First-principles data

Calculations on Ba₅Ta₂O₉Cl₂ in P6₃/mmc, No. 194 with DFT (r2SCAN) yield a 3p orbital population per Cl atom (occupied states) of 5.8 and an occupied Cl 3p band center relative to the valence band maximum of -2.34 eV.
Calculations on Sn₆SiO₈ in P6₃mc, No. 186 with DFT (r2SCAN) yield an E_above_hull of 45 meV per atom, an atomisation energy per atom of 4.81 eV/atom, a mass density of 5.24 g/cm^3 and an E_form (SOC) of -1.671 eV/atom.
Calculations on Ni₄VO₄(PO₄)F₂ in Cc, No. 9 with r2SCAN+U yield an atomic volume of 11 A^3/atom.
With r2SCAN+rVV10, we obtain for Sb₄As₃Se in Pm, No. 6 an ε_1 at 633 nm of -17 and an Im(ε) at 633 nm of 41.
With hybrid DFT (HSE06), we obtain for the (110) facet of AcSCl in F4̄3m, No. 216 (17.2-Å-thick slab) a ⟨d_NN⟩ of 2.980 Å, a geometric slab thickness excluding atomic radii of 15.50 Å and a minimum interatomic distance of 2.858 Å.
Calculations on CrFe₂Rh₃ in Cmmm, No. 65 with r2SCAN + SOC yield a spin-only magnetisation of 1.29 T.
With DFT (r2SCAN), we obtain for CdSbO2I in P21/m a V_zz at the I nucleus of 22.1 ×10²¹ V/m², a quadrupole asymmetry parameter for iodine of 0.20, a magnitude of C_Q(I) of 368 MHz and a max. NQR freq. (I) of 109 MHz.
With r2SCAN+rVV10, we obtain for Th2OsI in R-3m a bulk modulus B_0 of 60 GPa.
Calculations on CoHf₃Ti₃TaO₁₆ in P1, No. 1 with r2SCAN+rVV10 yield an atomic volume of 10 A^3/atom.
Calculations on an O-on-Bi substitution (O_Bi) in Ba₂ZnBi₂ in Ibam, No. 72 (growth conditions most conducive to defect formation) with r2SCAN+rVV10 with HSE06 band edges yield a defect formation energy at mid-gap of 2.13 eV.
With DFT (r2SCAN), we obtain for the (101̄0) facet of Zr₃ON in R3̄, No. 148 (outermost layer Zr₃ON, subsurface Zr₃ON) a Zr surface-atom displacement along the outward normal, referenced to the slab center of -0.10 Å, a N surface-atom displacement along the outward normal, referenced to the slab center of -0.12 Å and an O surface-atom displacement along the outward normal, referenced to the slab center of -0.11 Å.
Calculations on a random alloy of BaIr0.75Rh0.25In2 in Cmcm with DFT (r2SCAN) yield an E_mix of 0.3 meV per atom, a solid-solution interaction parameter W of 0.007 eV per shared site, a mass density of 8.48 g/cm^3 and a unit-cell volume increase over the Vegard value of 0.1 %.
Calculations on Ca₂MgBi₂ in Cmc2₁, No. 36 (300 K) with r2SCAN+rVV10 yield a frequency at which the normalised accumulated lattice thermal conductivity for 100 nm crystallites reaches 50% of 38 cm^-1 and a frequency at which the normalised accumulated lattice thermal conductivity for 100 nm crystallites reaches 90% of 93 cm^-1.
Calculations on InB₂ in P6/mmm, No. 191 with hybrid DFT (HSE06) yield an atomic volume of 12 A^3/atom.
Calculations on AlTi3N5 in Pm with DFT (r2SCAN) yield a mass density of 3.97 g/cm^3, an energy above the convex hull of competing phases of 87 meV per atom, an atomisation energy per atom of 6.22 eV/atom and a total density of states (TDOS) at E_F of 0.22 per eV per atom.
With DFT (r2SCAN), we obtain for the (001) surface of WRh in Pmma a work function φ of 4.9 eV.
Calculations on MgAg₄Bi in F4̄3m, No. 216 with DFT (r2SCAN) yield a mean net atomic charge of Mg from Bader analysis of 1.49 e, a mean net atomic charge of Ag from Bader analysis of -0.32 e and a mean net atomic charge of Bi from Bader analysis of -0.22 e.
Calculations on Na₃Ag₂Sn₄ in C2/m, No. 12 with DFT (r2SCAN) yield a ħω_p of 3.06 eV, a v_F,rms of 7.20 ×10⁵ m/s, an interconnect figure of merit ρλ of 39.8 ×10⁻¹⁶ Ω m², a minimum plasma frequency of 2.03 eV, an ω_p,max of 3.76 eV and a best-axis ρλ of 26.0 ×10⁻¹⁶ Ω m².
With r2SCAN with HSE06 band edges, we obtain for a K substitutional (K_Ge) in diamond-cubic germanium in Fd3̄m, No. 227 (remark: further charges may be stable) a number of unpaired spins in charge state -1 of 0.00 and a number of unpaired spins in charge state -2 of 1.
Calculations on a Sn-on-Bi substitution (Sn_Bi) in Hf₂RuPdBi₂ in I4̄2d, No. 122 (growth conditions most conducive to defect formation) with r2SCAN with HSE06 band edges yield a ΔE_f(q = 0) with the Fermi energy at the VBM of 0.64 eV and a ΔE_f(q = -1) with the Fermi energy at the VBM of 0.65 eV.
With DFT (r2SCAN), we obtain for CaCdF₄ in P4/mmm, No. 123 a calculated direct gap E_g^dir of 5.17 eV.
With r2SCAN+rVV10, we obtain for BaTcBr6 in C2/m a b-axis hole mass m_h,b of 0.95 m₀, an effective mass of holes at an angle of 13° to [101̄] of 1.0 m₀ and a m_h* along [101] of 3.2 m₀.
With DFT (r2SCAN), we obtain for Cu₆SnWSe₈ in F4̄3m, No. 216 a 3d orbital population per Cu atom (occupied states) of 9.7, an occupied Cu 3d band center relative to the valence band maximum of -2.36 eV, a 5s orbital population per Sn atom (occupied states) of 1.3, an occupied Sn 5s band center relative to the valence band maximum of -8.28 eV, a 5p orbital population per Sn atom (occupied states) of 2.0 and a 5d orbital population per W atom (occupied states) of 5.0.
Calculations on AlTi₃S₆ in P1̄, No. 2 with r2SCAN shifted to the HSE06 gap yield a static index of refraction (electronic only) of 4.49, an electronic contribution to the dielectric constant of 20.2, a long-wavelength birefringence of 2.435, a birefringence value (Δn) at λ = 589 nm of 2.042 and a direct absorption edge (α = 1 μm⁻¹) of 0.84 eV.